Calculated properties

compound & space group & functional & result \\
\hline
Mg4Pd15Bi & P4/mmm & r²SCAN & imaginary part of the dielectric constant due to interband transitions at 0.5 eV 104; imaginary part of the dielectric constant due to interband transitions at 0.75 eV 56; imaginary part of the dielectric constant due to interband transitions at 1 eV 36; imaginary part of the dielectric constant due to interband transitions at 1.25 eV 27; imaginary part of the dielectric constant due to interband transitions at 1.5 eV 24; imaginary part of the dielectric constant due to interband transitions at 2 eV 22 \\
Ir1 Pt5 Zr2 & #55 & r²SCAN & imaginary part of the dielectric constant due to interband transitions at 0.5 eV 25; imaginary part of the dielectric constant due to interband transitions at 0.75 eV 21; imaginary part of the dielectric constant due to interband transitions at 1 eV 19; imaginary part of the dielectric constant due to interband transitions at 1.25 eV 22; imaginary part of the dielectric constant due to interband transitions at 1.5 eV 32; imaginary part of the dielectric constant due to interband transitions at 2 eV 25 \\
Ag6 Au3 In2 & #12 & r²SCAN & imaginary part of the dielectric constant due to interband transitions at 0.5 eV 113; imaginary part of the dielectric constant due to interband transitions at 0.75 eV 51; imaginary part of the dielectric constant due to interband transitions at 1 eV 21; imaginary part of the dielectric constant due to interband transitions at 1.25 eV 12; imaginary part of the dielectric constant due to interband transitions at 1.5 eV 8.9; imaginary part of the dielectric constant due to interband transitions at 2 eV 5.9 \\
Sc3PdGe3 & C2/m & r²SCAN & imaginary part of the dielectric constant due to interband transitions at 3 eV 13; imaginary part of the dielectric constant due to interband transitions at 5 eV 10 \\
SrMg2RhZn & P4/mmm & r²SCAN & imaginary part of the dielectric constant due to interband transitions at 3 eV 9.2; imaginary part of the dielectric constant due to interband transitions at 5 eV 3.8 \\
Ag1 Au1 Ga1 & #187 & r²SCAN & imaginary part of the dielectric constant due to interband transitions at 0.5 eV 40; imaginary part of the dielectric constant due to interband transitions at 0.75 eV 44; imaginary part of the dielectric constant due to interband transitions at 1 eV 51; imaginary part of the dielectric constant due to interband transitions at 1.25 eV 32; imaginary part of the dielectric constant due to interband transitions at 1.5 eV 29; imaginary part of the dielectric constant due to interband transitions at 2 eV 19 \\
Ga4 La3 Mg7 & #12 & r²SCAN & imaginary part of the dielectric constant due to interband transitions at 3 eV 11; imaginary part of the dielectric constant due to interband transitions at 5 eV 5.8 \\
Ag5 S1 Se2 & #44 & r²SCAN & imaginary part of the dielectric constant due to interband transitions at 0.5 eV 11; imaginary part of the dielectric constant due to interband transitions at 0.75 eV 15; imaginary part of the dielectric constant due to interband transitions at 1 eV 3.8; imaginary part of the dielectric constant due to interband transitions at 1.25 eV 1.8; imaginary part of the dielectric constant due to interband transitions at 1.5 eV 1.6; imaginary part of the dielectric constant due to interband transitions at 2 eV 3.3 \\
Ni1 S2 Zr6 & #189 & r²SCAN & imaginary part of the dielectric constant due to interband transitions at 0.5 eV 64; imaginary part of the dielectric constant due to interband transitions at 0.75 eV 46; imaginary part of the dielectric constant due to interband transitions at 1 eV 42; imaginary part of the dielectric constant due to interband transitions at 1.25 eV 40; imaginary part of the dielectric constant due to interband transitions at 1.5 eV 35; imaginary part of the dielectric constant due to interband transitions at 2 eV 25 \\
Mn1 Se2 Zr6 & #189 & r²SCAN & imaginary part of the dielectric constant due to interband transitions at 3 eV 14; imaginary part of the dielectric constant due to interband transitions at 5 eV 8.5 \\
Ba1 Ge4 La1 Ni2 & #38 & r²SCAN & imaginary part of the dielectric constant due to interband transitions at 3 eV 12; imaginary part of the dielectric constant due to interband transitions at 5 eV 8.8 \\
Hf2TiAlN & P4/mmm & r²SCAN & imaginary part of the dielectric constant due to interband transitions at 0.5 eV 58; imaginary part of the dielectric constant due to interband transitions at 0.75 eV 46; imaginary part of the dielectric constant due to interband transitions at 1 eV 34; imaginary part of the dielectric constant due to interband transitions at 1.25 eV 23; imaginary part of the dielectric constant due to interband transitions at 1.5 eV 19; imaginary part of the dielectric constant due to interband transitions at 2 eV 17 \\
TiAs2Te6 & C2/m & r2SCAN+rVV10 & imaginary part of the dielectric constant due to interband transitions at 0.5 eV 52; imaginary part of the dielectric constant due to interband transitions at 0.75 eV 30; imaginary part of the dielectric constant due to interband transitions at 1 eV 26; imaginary part of the dielectric constant due to interband transitions at 1.25 eV 30; imaginary part of the dielectric constant due to interband transitions at 1.5 eV 21; imaginary part of the dielectric constant due to interband transitions at 2 eV 14 \\
C1 P2 Ru2 Y2 & #12 & r²SCAN & imaginary part of the dielectric constant due to interband transitions at 3 eV 12; imaginary part of the dielectric constant due to interband transitions at 5 eV 9.1 \\
Sr5Pt2Ga5 & C2/m & r²SCAN & imaginary part of the dielectric constant due to interband transitions at 0.5 eV 71; imaginary part of the dielectric constant due to interband transitions at 0.75 eV 40; imaginary part of the dielectric constant due to interband transitions at 1 eV 27; imaginary part of the dielectric constant due to interband transitions at 1.25 eV 19; imaginary part of the dielectric constant due to interband transitions at 1.5 eV 15; imaginary part of the dielectric constant due to interband transitions at 2 eV 9.2 \\
H7 Yb1 Zr2 & #107 & r²SCAN & imaginary part of the dielectric constant due to interband transitions at 0.5 eV 58; imaginary part of the dielectric constant due to interband transitions at 0.75 eV 34; imaginary part of the dielectric constant due to interband transitions at 1 eV 21; imaginary part of the dielectric constant due to interband transitions at 1.25 eV 20; imaginary part of the dielectric constant due to interband transitions at 1.5 eV 15; imaginary part of the dielectric constant due to interband transitions at 2 eV 10 \\
Au4 Y1 Zr1 & #123 & r²SCAN & imaginary part of the dielectric constant due to interband transitions at 3 eV 11; imaginary part of the dielectric constant due to interband transitions at 5 eV 11 \\
Ni2 Zn1 Zr1 & #225 & r²SCAN & imaginary part of the dielectric constant due to interband transitions at 0.5 eV 85; imaginary part of the dielectric constant due to interband transitions at 0.75 eV 62; imaginary part of the dielectric constant due to interband transitions at 1 eV 18; imaginary part of the dielectric constant due to interband transitions at 1.25 eV 9.1; imaginary part of the dielectric constant due to interband transitions at 1.5 eV 7.7; imaginary part of the dielectric constant due to interband transitions at 2 eV 18 \\
Al1 Hf1 Pd14 & #123 & r²SCAN & imaginary part of the dielectric constant due to interband transitions at 0.5 eV 76; imaginary part of the dielectric constant due to interband transitions at 0.75 eV 60; imaginary part of the dielectric constant due to interband transitions at 1 eV 45; imaginary part of the dielectric constant due to interband transitions at 1.25 eV 32; imaginary part of the dielectric constant due to interband transitions at 1.5 eV 28; imaginary part of the dielectric constant due to interband transitions at 2 eV 20 \\
PrOs4As12 & Im-3 & r²SCAN & imaginary part of the dielectric constant due to interband transitions at 3 eV 18; imaginary part of the dielectric constant due to interband transitions at 5 eV 16 \\
ordered VW$_{0.5}$Mo$_{0.5}$ & #123 & r²SCAN & imaginary part of the dielectric constant due to interband transitions at 0.5 eV 45; imaginary part of the dielectric constant due to interband transitions at 0.75 eV 31; imaginary part of the dielectric constant due to interband transitions at 1 eV 28; imaginary part of the dielectric constant due to interband transitions at 1.25 eV 26; imaginary part of the dielectric constant due to interband transitions at 1.5 eV 27; imaginary part of the dielectric constant due to interband transitions at 2 eV 26 \\
Ba1 Ge1 Pt2 Si1 & #129 & r²SCAN & imaginary part of the dielectric constant due to interband transitions at 0.5 eV 52; imaginary part of the dielectric constant due to interband transitions at 0.75 eV 52; imaginary part of the dielectric constant due to interband transitions at 1 eV 37; imaginary part of the dielectric constant due to interband transitions at 1.25 eV 22; imaginary part of the dielectric constant due to interband transitions at 1.5 eV 26; imaginary part of the dielectric constant due to interband transitions at 2 eV 14 \\
SrPd5 & P6/mmm & r²SCAN & imaginary part of the dielectric constant due to interband transitions at 3 eV 9.2; imaginary part of the dielectric constant due to interband transitions at 5 eV 4.4 \\
CsCl-type FeCo & - & r²SCAN & imaginary part of the dielectric constant due to interband transitions at 0.5 eV 7.4; imaginary part of the dielectric constant due to interband transitions at 0.75 eV 3.3; imaginary part of the dielectric constant due to interband transitions at 1 eV 7.4; imaginary part of the dielectric constant due to interband transitions at 1.25 eV 27; imaginary part of the dielectric constant due to interband transitions at 1.5 eV 18; imaginary part of the dielectric constant due to interband transitions at 2 eV 18 \\